Calculated properties

## Cu3BrF4 (#15)
DFT (r2SCAN) results
d_NN(Cu–F): 1.93 Å
d_NN(Cu–Br): 2.41 Å

## Hf3ZrSe8 (#166)
r2SCAN+rVV10 results
d_NN(Hf–Se): 2.67 Å
d_NN(Zr–Se): 2.69 Å

## creedite (Ca3Al2(SO4)(OH)2F8·2H2O)
DFT (r2SCAN) results
d_NN(H–O): 0.97 Å
d_NN(S–O): 1.47 Å
d_NN(Al–F): 1.77 Å
d_NN(Ca–F): 2.26 Å

## PbCuAs2O7 (#14)
DFT (r2SCAN) results
d_NN(As–O): 1.66 Å
d_NN(Cu–O): 1.95 Å
d_NN(Pb–O): 2.49 Å

## ScMgZr2 (#123)
DFT (r2SCAN) results
d_NN(Mg–Mg): 3.17 Å
d_NN(Sc–Sc): 3.17 Å
d_NN(Zr–Zr): 3.17 Å

## Mn2FeF6 (P42/mnm)
r2SCAN+U results
d_NN(Fe–F): 2.03 Å
d_NN(Mn–F): 2.09 Å

## Sc4MgPdGa2 (R-3m)
DFT (r2SCAN) results
d_NN(Sc–Pd): 2.73 Å
d_NN(Sc–Ga): 2.83 Å
d_NN(Sc–Mg): 3.00 Å

## YbPu(BO3)2 (#148)
DFT (r2SCAN) results
d_NN(B–O): 1.38 Å
d_NN(Yb–O): 2.29 Å
d_NN(Pu–O): 2.34 Å

## Li2CuBr2Cl (#36)
DFT (r2SCAN) results
d_NN(Cu–Cl): 2.31 Å
d_NN(Li–Cl): 2.37 Å
d_NN(Cu–Br): 2.46 Å

## MnCu2Zn8 (#2)
DFT (r2SCAN) results
d_NN(Cu–Zn): 2.60 Å
d_NN(Zn–Zn): 2.60 Å
d_NN(Mn–Zn): 2.65 Å

## NbWFe4 (#164)
DFT (r2SCAN) results
d_NN(Fe–Fe): 2.38 Å
d_NN(W–Fe): 2.74 Å
d_NN(Nb–Fe): 2.82 Å

## Cr4ZnGaN2 (#187)
DFT (r2SCAN) results
d_NN(Cr–N): 2.01 Å
d_NN(Cr–Ga): 2.66 Å
d_NN(Cr–Zn): 2.72 Å

## RbK2TlBr6 (#146)
r2SCAN+rVV10 results
d_NN(Tl–Br): 2.76 Å
d_NN(K–Br): 3.20 Å
d_NN(Rb–Br): 3.26 Å

## AcNiF6 (C2/m)
r2SCAN+U results
d_NN(Ni–F): 1.78 Å
d_NN(Ac–F): 2.61 Å

## ZnNpO4 (#65)
r2SCAN+U results
d_NN(Np–O): 1.91 Å
d_NN(Zn–O): 1.96 Å

## K4UO2(CO3)3 (C2/c)
DFT (r2SCAN) results
d_NN(C–O): 1.25 Å
d_NN(U–O): 1.82 Å
d_NN(K–O): 2.67 Å

## Ca3AgSn2 (Pnma)
DFT (r2SCAN) results
d_NN(Ag–Sn): 2.83 Å
d_NN(Ca–Ag): 3.16 Å
d_NN(Ca–Sn): 3.25 Å

## C6H10EuN3O11P2 (#15)
r2SCAN+rVV10 results
d_NN(O–H): 0.98 Å
d_NN(C–H): 1.09 Å
d_NN(O–N): 1.23 Å
d_NN(C–O): 1.24 Å
d_NN(C–N): 1.33 Å
d_NN(P–O): 1.50 Å

## Mn2Pd4Pt3 (#12)
DFT (r2SCAN) results
d_NN(Mn–Pt): 2.72 Å
d_NN(Mn–Pd): 2.73 Å
d_NN(Pd–Pt): 2.75 Å

## Hf2Pt3Au (#99)
DFT (r2SCAN) results
d_NN(Hf–Pt): 2.76 Å
d_NN(Pt–Pt): 2.78 Å
d_NN(Pt–Au): 2.80 Å

## KEuZnS3 (#63)
r2SCAN+rVV10 results
d_NN(Zn–S): 2.30 Å
d_NN(Eu–S): 2.78 Å
d_NN(K–S): 3.20 Å

## Nb3WTe7Se (#160)
r2SCAN+rVV10 results
d_NN(W–Se): 2.60 Å
d_NN(W–Te): 2.75 Å
d_NN(Nb–Te): 2.79 Å

## CsInO2 (#33)
DFT (r2SCAN) results
d_NN(In–O): 2.05 Å
d_NN(Cs–O): 2.98 Å

## C16H14O2S (P-1)
r2SCAN+rVV10 results
d_NN(C–H): 1.08 Å
d_NN(C–C): 1.37 Å
d_NN(C–O): 1.37 Å
d_NN(O–S): 1.50 Å

## Mg6Ir5Zn (Cmmm)
DFT (r2SCAN) results
d_NN(Mg–Ir): 2.63 Å
d_NN(Mg–Zn): 2.72 Å

## Sr4Pd5As5 (Cmcm)
DFT (r2SCAN) results
d_NN(Pd–As): 2.44 Å
d_NN(Sr–Pd): 3.26 Å
d_NN(Sr–As): 3.28 Å

## Rh3Zn2In (#123)
DFT (r2SCAN) results
d_NN(Rh–Zn): 2.60 Å
d_NN(Rh–In): 2.73 Å

## Ca6AsP2N (#14)
DFT (r2SCAN) results
d_NN(Ca–N): 2.43 Å
d_NN(Ca–As): 2.82 Å
d_NN(Ca–P): 2.88 Å

## C12H8AgF3N2O4S (#2)
r2SCAN+rVV10 results
d_NN(Ag–N): 2.21 Å

## Hf2Ni6Al (#164)
DFT (r2SCAN) results
d_NN(Ni–Al): 2.33 Å
d_NN(Hf–Ni): 2.67 Å

## CsRb2CrF6 (#2)
r2SCAN+U results
d_NN(Cr–F): 1.92 Å
d_NN(Rb–F): 2.79 Å
d_NN(Cs–F): 2.84 Å

## La2Sc3Si4 (#14)
DFT (r2SCAN) results
d_NN(Si–Si): 2.52 Å
d_NN(Sc–Si): 2.78 Å
d_NN(La–Si): 3.06 Å